At the DFT-r2SCAN level, the 119Sn Mössbauer spectrum of intermetallic SrInSn4 in F-43m shows a Sn Mössbauer isomer shift with respect to CaSnO3 or SnO2 of 2.57 mm/s, a Sn quadrupole splitting of -0.43 mm/s, a principal EFG component V_zz at the Sn site of 5.18 ×10²¹ V/m² and an asymmetry parameter η of the Sn EFG tensor of 0.00. According to r2SCAN+rVV10, the magnesium indium gallium selenide MgInGaSe4 in I-4 has a single-crystal elastic constant C11 of 49.2 GPa, a single-crystal elastic constant C12 of 22.9 GPa, a single-crystal elastic constant C13 of 32.3 GPa, a single-crystal elastic constant C33 of 50.7 GPa, a single-crystal elastic constant C44 of 28.2 GPa and a single-crystal elastic constant C66 of 21.5 GPa.